* monoclinic Sr2YPtO6 in P2_1/c: r²SCAN volume per atom 13.8 Å3/atom
* Ge4SeS3 in P-1, N on Se's site: HSE (remark: further charges may be stable) PL band width W(300 K) for electron capture by the 0 state 0.34 eV
* tetragonal Ba2Ca2BiAsO in I4mm: HSE06+SOC thermoelectric power of the undoped crystal at 900 K -6 μV/K
* monoclinic Sr3CaRu2O9 in P2_1/c: r²SCAN+SOC magnetocrystalline anisotropy coefficient 0.32 MJ/m³, magnetic anisotropy ΔE 0.19 meV per magnetic atom
* anti-CdCl2-type Cs2O in R-3m: r²SCAN+SOC thermoelectric power of the undoped crystal at 900 K -793 μV/K
* hexagonal Zr4GaSnN2 in P-6m2: r²SCAN free-carrier plasma frequency 4.48 eV, root-mean-square Fermi velocity 5.51 ×10⁵ m/s, product of resistivity and mean free path 14.4 ×10⁻¹⁶ Ω m², minimum plasma frequency 3.06 eV, highest plasma frequency ωp in any direction 5.04 eV, ρ × λ (best axis) 12.1 ×10⁻¹⁶ Ω m²
* rhombohedral Zr2Ta2C3 in R-3m: r²SCAN volume per atom 13.4 Å3/atom
* cubic K4PbNp3O12 in Im-3m: r²SCAN shifted to the HSE06 gap direct absorption onset at α = 10 μm⁻¹ 3.92 eV, linear absorption coefficient (direct transitions, 589 nm) 0.00 per μm, photovoltaic efficiency limit of a 0.5 μm film from direct optical transitions 1.4 %
* rhombohedral Zr2Ir3In2 in R-3m: r²SCAN Zr 4d contribution to N(EF) in states per eV per Zr atom 0.24, Ir 5d contribution to N(EF) in states per eV per Ir atom 0.21, In 5s contribution to N(EF) in states per eV per In atom 0.037, In 5p contribution to N(EF) in states per eV per In atom 0.17
* tetragonal CoPdNi2 in P4/mmm: HISS (remark: doubtful: it relaxed to a cell whose proportions differ from the given one's by over 8%) calculated band-gap energy 0.00 eV
* monoclinic Sc2Zn2Ga in C2/m: r²SCAN resistivity × MFP, worst axis 19.5 ×10⁻¹⁶ Ω m², charge-current spin polarization Pj 0.0 %
* monoclinic C12H18Al2Cl6S2 in C2/c: r²SCAN+rVV10 C–H nearest-neighbor distance 1.08 Å, NN C–C separation 1.39 Å, C–S nearest-neighbor distance 1.83 Å, Al–Cl nearest-neighbor distance 2.12 Å
* MgCrFe2B4 in Pmmm: r²SCAN NN B–B separation 1.75 Å, Fe–B nearest-neighbor distance 2.08 Å, Cr–B nearest-neighbor distance 2.24 Å, Mg–B nearest-neighbor distance 2.47 Å
* hexagonal CsZnP in P-6m2: LDA hole effective mass mh* harmonically averaged over directions 0.244 m0, arithmetic mean of the Voigt and Reuss shear moduli 27.22 GPa, aggregate Young's modulus Y (VRH) 67.59 GPa, elastic stiffness constant C11 108.6 GPa, elastic stiffness constant C12 35.11 GPa
* monoclinic C3H5N7O5 in P2_1: r²SCAN+rVV10 energy separation between the two highest valence bands 0.00 eV
* monoclinic CaLaGa3S7 in P2_1, S-site vacancy, Wyckoff position 2a (0.19, 0.0, 0.11): DD-RSH-CAM (remark: further charges may be stable) (0/2+) level relative to the valence band maximum 1.90 eV, (0/2+) level's depth below the conduction band minimum 2.05 eV